Calculations on TiMoTe4 (Pm) with r2SCAN+D4 yield a density of 6.77 g/cm³, an energy above competing phases of 107 meV/atom and a states at Fermi level of 0.24 per eV per atom.

With r2SCAN+U, we obtain for Cr₂Ti₃Nb(PO₄)₆ (P1) a gap slope with pressure of -18.9 meV/GPa, a computed gap slope with log volume of 2.38 eV, a computed least direct gap slope with log volume of 2.44 eV, a log moment slope with log volume of 0.24 and a hydrostatic bulk modulus of 126 GPa.

Calculations on Rb₂HfSeS₂ (Cmcm) with r2SCAN+rVV10 yield a quadrupole coupling size (Hf) of 1152 MHz, a highest NQR line (Hf) of 242 MHz, a field gradient Vzz (Se) of -3.00 ×10²¹ V/m², a field gradient's asymmetry (Se) of 0.04, a field gradient Vzz (S) of 0.22 ×10²¹ V/m² and a field gradient's asymmetry (S) of 0.51.

With r²SCAN, we obtain for HfTiPd2 (P4/mmm) a states at Fermi level with spin-orbit coupling of 0.69 per eV per atom.

With r2SCAN+rVV10, we obtain for C₂₈H₁₄I₂N₄S₁₂ (P1̄) a states at the Fermi level per eV per atom of its element (C 2p) of 0.13, a states at the Fermi level per eV per atom of its element (H 1s) of 0.001, a states at the Fermi level per eV per atom of its element (N 2p) of 0.25, a states at the Fermi level per eV per atom of its element (S 3p) of 0.21 and a states at the Fermi level per eV per atom of its element (I 5p) of 0.030.

With r²SCAN, we obtain for Sc₂Rh₃Zn (P3̄m1) an electrons per atom (filled shells, Sc 3d) of 1.8, a band centre from the Fermi level (filled shells, Sc 3d) of -2.59 eV, an electrons per atom (filled shells, Rh 4d) of 8.5, a band centre from the Fermi level (filled shells, Rh 4d) of -2.45 eV, an electrons per atom (filled shells, Zn 3d) of 10 and a band centre from the Fermi level (filled shells, Zn 3d) of -6.93 eV.

With HSE, we obtain for Pu₂Br₈F (C2/m) a computed gap of one spin of 4.03 eV.

Calculations on Sb₂Se₂S (R3̄m) (scheme: MBD-FI, parts: layers) with HSE06+MBD-FI (on r2SCAN+D4's structures) yield an exfoliation energy in HSE06+MBD-FI of 13.4 meV/Å².

With GGA-PBEsol, we obtain for Ni6Ge2Si (P-6) (remark: without LO-TO splitting) a highest zone-center phonon of 386 cm⁻¹.

With GW (G₀W₀@r2SCAN), we obtain for Ag₃₁SbO₁₆N₁₆S₈ (P1) (start: r²SCAN) a computed band gap of 1.58 eV.

Calculations on Bi_{Zn} in ZnInGaO₄ (R3m) (in the growth that favours it most) with r2SCAN with HSE06 band edges (remark: further charges may be stable) yield a formation energy with Fermi level at valence band top (charge +3) of -3.19 eV, a formation energy with Fermi level at valence band top (charge +2) of -2.55 eV, a formation energy with Fermi level at valence band top (charge +1) of -1.41 eV and a formation energy with Fermi level at valence band top (charge 0) of 1.57 eV.

Calculations on PdPtGe4 (Pnc2) with r²SCAN yield a states at Fermi level with spin-orbit coupling of 0.25 per eV per atom.